First-principles data

## Sr₂TiSnS₆ [P3̄m1]
GGA-PBEsol results
volume of the unit cell (Z = 1): 222.8 Å³

## Al₂SiSe [I4̄2d]
r²SCAN results
volume of the unit cell (16 atoms): 373.9 Å³
volume per atom: 23.37 Å³

## LaScSi₂O₇ [C2]
GGA-PBE results
volume of the unit cell (22 atoms): 287.8 Å³

## NiCoO₂ [R3̄m]
GGA-PBE results
volume of the unit cell (hexagonal axes, 12 atoms): 116.8 Å³

## Sn₂GeSeTe₂ [P3m1]
PET-MAD-S 1.6 (machine-learned potential) results
volume of the unit cell (6 atoms): 179.6 Å³
volume per atom: 29.94 Å³

## Ga₂AlNP₂ [I4̄m2]
GGA-PBEsol results
volume of the unit cell (12 atoms): 203.2 Å³

## Pt₂CuZn [Fm3̄m]
r²SCAN results
volume of the unit cell: 219.2 Å³
number of atoms in the cell: 16

## VCr₂C₂ [Cmcm]
GGA-PBEsol results
volume of the unit cell (Z = 4): 179.0 Å³

## cubic Mg₂Ge
r²SCAN results
volume of the unit cell: 257.9 Å³
number of formula units Z: 4

## W₂CoNi [C2/m]
MACE-MPA-0 (machine-learned potential) results
volume of the unit cell (Z = 2): 109.0 Å³
volume per atom: 13.63 Å³

## HgSn₂As₂ [Pnnm]
r2SCANh results
volume of the unit cell: 282.0 Å³
number of atoms in the cell: 10
volume per atom: 28.20 Å³

## SrMg₆Ag₆ [Immm]
r²SCAN results
volume of the unit cell (Z = 2): 536.6 Å³

## fcc Ca
GGA-PBE results
volume of the unit cell: 168.9 Å³
number of atoms in the cell: 4
volume per atom: 42.23 Å³

## Ga4B3As7 [R3m]
r²SCAN results
volume of the unit cell (hexagonal axes): 790.7 Å³
number of formula units Z: 3

## InGaAl₂N₄ [Pmm2]
PET-OMAD-S (machine-learned potential) results
volume of the unit cell: 94.61 Å³
number of atoms in the cell: 8

## Ta₂Ru [Fmmm]
r²SCAN results
volume of the unit cell (12 atoms): 197.7 Å³